Computed values

r²SCAN predicts that GdY3RuI5 (Aem2) has a shear modulus G of 14 GPa and a Young's modulus E of 35 GPa.
r²SCAN gives DyFe₄B (P6/mmm, No. 191) a shear modulus G of 90 GPa and a Young's modulus E of 225 GPa.